Simulation summary

r2SCAN predicts that Na9Sr(CN2)5(N3) (space group P4/mmm) has a magnetic moment of 0.00 μB per formula unit.
PBE gives rhombohedral Ta₃Co₈Al (space group #160) (remark: another spin order may be lower) a magnetic moment of 3.34 μB per formula unit.
PBEsol gives trigonal MgCoZn₄O₆ (space group #143) (remark: another spin order may be lower) a magnetic moment of 3.03 μB per formula unit.
r2SCAN predicts that cubic NaAu₄Pb (space group #216) has a magnetic moment of 0.00 μB per formula unit.
r2SCAN+U predicts that orthorhombic Ca₂CoMnO₅ (space group #46) has a magnetic moment of 0.00 μB per formula unit.
r2SCAN0 gives cubic CsRbMg₂F₆ (space group #225) a magnetic moment of 0.00 μB per formula unit.
PBE gives BaCaSnS4 (space group I-4) a magnetic moment of 0.00 μB per formula unit.
WC predicts that tetragonal Mn₂Fe₂PtNi₃ (space group #107) (remark: another spin order may be lower) has a magnetic moment of 10.89 μB per formula unit.
r2SCAN predicts that cubic Ta₂MoTc (space group #225) has a magnetic moment of 0.00 μB per formula unit.
r2SCAN+rVV10 gives α-(O₂)AuF₆ a magnetic moment of 1.00 μB per formula unit.
RPBE predicts that L21 MnNi₂Sb has a magnetic moment of 4.25 μB per formula unit.
BEEF-vdW gives monoclinic Fe₇Ga₃ (space group #12) a magnetic moment of 15.91 μB per formula unit.
r2SCAN predicts that rhombohedral AgNbF₆ (space group #148) has a magnetic moment of 0.00 μB per formula unit.
PBEsol predicts that tetragonal GdAgOTe (space group #129) (remark: another spin order may be lower) has a magnetic moment of 7.0 μB per formula unit.
r2SCAN gives tetragonal CsAgClF₂ (space group #140) a magnetic moment of 0.00 μB per formula unit.
PBEsol gives Fe3CoPtNi7 (space group Pmmm) (remark: another spin order may be lower) a magnetic moment of 15.12 μB per formula unit.
r2SCAN gives monoclinic BaHg₂Sn₂ (space group #12) a magnetic moment of 0.00 μB per formula unit.
HSE06 predicts that Zn3WN4 (space group P63mc) has a magnetic moment of 0.00 μB per formula unit.
r2SCAN+D4 predicts that triclinic (POCl₃)(Cl₂) (space group #1) has a magnetic moment of 0.00 μB per formula unit.
r2SCAN+rVV10 predicts that tetragonal Be₃CoO₄ (space group #121) (remark: other calculations of this phase find no net moment) has a magnetic moment of 3.00 μB per formula unit.
HSE06+D3 predicts that orthorhombic AuAsS (space group #29) has a magnetic moment of 0.00 μB per formula unit.
PBEsol predicts that tetragonal GdPt₅Al₂ (space group #139) (remark: another spin order may be lower) has a magnetic moment of 7.03 μB per formula unit.
HSE06 predicts that tetragonal BeAl₂SnAs₄ (space group #121) has a magnetic moment of 0.00 μB per formula unit.
HSE06 predicts that trirutile CoTa₂O₆ (remark: in its own antiferromagnetic order) has a magnetic moment of 0.00 μB per formula unit.